First-principles data

r2SCAN+U gives BaMgTiF7 [P21/c] a Pugh's ratio B/G of 2.09, a speed of sound (longitudinal) of 4.84 km/s, a S-wave velocity VS of 2.62 km/s, a Debye-averaged speed of sound of 2.92 km/s, a Debye temperature of 367 K and an amorphous limit of the lattice thermal conductivity of 1.0 W/mK.

r2SCAN with HSE06 band edges gives Pr replacing Zn in B2O6TiZn [P21/c, #14] (remark: further charges may be stable) an E_ZPL (hole capture, initial charge 0) of 3.46 eV, a relaxation energy for hole capture in charge state 0 of 0.82 eV, an average phonon energy ⟨ħω⟩ for hole trapping at a defect of charge 0 of 101 meV, a classical barrier for nonradiative hole capture in charge state 0 of 2.15 eV, a luminescence band maximum for radiative capture of a hole by the defect with charge 0 of 2.65 eV and an emission FWHM at 300 K for hole capture in charge state 0 of 0.69 eV.

DFT-r2SCAN predicts that B4Ir4La [P42/n, #86] has a density of states at the Fermi level with spin-orbit coupling of 0.25 per eV per atom and a cohesive energy including spin-orbit coupling of 6.64 eV atom⁻¹.

HSE06 + spin-orbit coupling predicts that electron transport in Al2Ge2O8Sr [P-3, #147] has a S at carrier concentration 1e+18 cm⁻³ and T = 900 K of -532 μV K⁻¹, a S at carrier concentration 1e+19 cm⁻³ and T = 900 K of -335 μV K⁻¹ and a S at carrier concentration 1e+20 cm⁻³ and T = 900 K of -154 μV K⁻¹.

DFT-r2SCAN gives Ba2Lu2O5 [Ima2, #46] (at a temperature of 600 K) a frequency below which phonons contribute 50% of κL of 37 cm^-1 and a frequency below which phonons contribute 90% of κL of 187 cm^-1.

r2SCAN+DMFT at 600 K with a fixed double counting, paramagnetic, with an assumed rate for phonons predicts that BCo2ErFe2 [Cmm2, #35] has a DMFT resistivity at 600 K of 103 uOhm cm.

Experiment gives Cu2GeHgS4 (high-temperature orthorhombic, Pmn21) a band gap of 1.6 eV. DFT-HSE06 gives stannite-type Cu2GeHgS4 a calculated band gap Eg of 1.09 eV.

DFT-PBEsol predicts that CoNbY [P4/nmm, #129] (compare: mixture) has a PBEsol band gap of 0.00 eV.

DFT-r2SCAN gives Al4As2NP [P-4m2, #115] a formation energy of -0.67 eV atom⁻¹.

DFT-r2SCAN predicts that Mn3Co [P4/mmm] has a C11 of 207 GPa, a C12 of 9.4 GPa, a C13 of 92.5 GPa, a C33 of 148 GPa, a C44 of 125 GPa and a C66 of 56.9 GPa.

DFT-r2SCAN predicts that Ag4Bi2O5 [Pnna] has a 1D u_rms(Ag) at 0 K of 0.046 Å, a 1D u_rms(Bi) at 0 K of 0.034 Å and a 1D u_rms(O) at 0 K of 0.063 Å.

DFT-r2SCAN gives Ga2O6Ti7 [C2/m, #12] (at a temperature of 600 K) a force from third-order IFCs as % of that from second-order IFCs at classical thermal displacements of 22, a percentage of the inverse lifetime of heat-carrying phonons due to four-phonon collisions of 8 and a wave-like tunneling share of κL in percent of 7.

r2SCAN+U shifted to the HSE06 gap gives DyNaNiO6W [P21, #4] (remark: 4f levels left out) a threshold energy for direct absorption of 1 per micrometer of 4.45 eV, a calculated absorption edge offset above Eg of 0.08 eV, a threshold energy for direct absorption of 10 per micrometer of 4.70 eV, an α_dir(589 nm) of 0.00 per μm and an ideal solar cell efficiency for a 0.5 μm thick absorber with direct absorption only of 0.0 %.

r2SCAN+rVV10 gives Cs2InGaS4 [Fddd] an E_above_hull of 67 meV atom⁻¹, an E_coh per atom of 3.62 eV atom⁻¹ and a mass density of 3.77 g/cm^3.

DFT-PBEsol gives PtSi2V2 [Immm, #71] a frequency of the lowest Γ-point optical mode (negative values denote imaginary frequencies) of 110.4 cm^-1.

DFT-r2SCAN predicts that Cu17Sn16 [P-6m2, #187] has a magnetic moment of 0.00 μB/atom.